DFT results

[DFT (r2SCAN)] Al₂SiSe (I4̄2d, #122), T = 300 K: a-axis lattice thermal conductivity = 18 W/(m K), b-direction phonon thermal conductivity kph = 18 W/(m K), lattice thermal conductivity along [001] = 18 W/(m K)
[r2SCAN+rVV10] Mg3SnTe4 (P2/c), at 300 K: a-axis lattice thermal conductivity = 1.6 W/(m K), b-direction phonon thermal conductivity kph = 1.5 W/(m K), lattice thermal conductivity along [001] = 1.6 W/(m K)
[r2SCAN+U] SrCo(SeO₄)₂ (R3̄, #148), T = 300 K: lattice contribution to the thermal conductivity = 1.4 W/(m K), isotopically pure lattice thermal conductivity = 1.4 W/(m K), κ_lat (grain size 100 nm) = 1.3 W/(m K), phonon thermal diffusivity = 0.58 mm²/s, ρc_v = 2.41 MJ/(m³ K), heat-capacity-weighted mean anharmonic linewidth relative to frequency (%) = 4.6
[DFT (r2SCAN)] MoO3 (Pc), at 300 K: a-axis lattice thermal conductivity = 4.0 W/(m K), b-direction phonon thermal conductivity kph = 5.2 W/(m K), lattice thermal conductivity along [001] = 4.8 W/(m K)
[r2SCAN+rVV10] SrCuSb (P6₃/mmc, #194), T = 600 K: lattice contribution to the thermal conductivity = 2.4 W/(m K), isotopically pure lattice thermal conductivity = 2.4 W/(m K), κ_lat (grain size 100 nm) = 1.9 W/(m K), phonon thermal diffusivity = 1.5 mm²/s, ρc_v = 1.60 MJ/(m³ K), heat-capacity-weighted mean anharmonic linewidth relative to frequency (%) = 2.6
[DFT (r2SCAN)] Dy3CuSnSe7 (P63), at 300 K: lattice contribution to the thermal conductivity = 0.63 W/(m K), isotopically pure lattice thermal conductivity = 0.63 W/(m K), κ_lat (grain size 100 nm) = 0.55 W/(m K), phonon thermal diffusivity = 0.38 mm²/s, ρc_v = 1.64 MJ/(m³ K), heat-capacity-weighted mean anharmonic linewidth relative to frequency (%) = 2.5
[r2SCAN+U] Ni₂PdO₄ (Cmmm, #65), T = 600 K: lattice contribution to the thermal conductivity = 8.0 W/(m K), isotopically pure lattice thermal conductivity = 8.1 W/(m K), κ_lat (grain size 100 nm) = 5.6 W/(m K), phonon thermal diffusivity = 2.2 mm²/s, ρc_v = 3.61 MJ/(m³ K), heat-capacity-weighted mean anharmonic linewidth relative to frequency (%) = 4.0
[r2SCAN+rVV10] BaAl₂S₄ (I422, #97), T = 600 K: lattice contribution to the thermal conductivity = 2.4 W/(m K), isotopically pure lattice thermal conductivity = 2.5 W/(m K), κ_lat (grain size 100 nm) = 2.1 W/(m K), phonon thermal diffusivity = 1.5 mm²/s, ρc_v = 1.58 MJ/(m³ K), heat-capacity-weighted mean anharmonic linewidth relative to frequency (%) = 3.4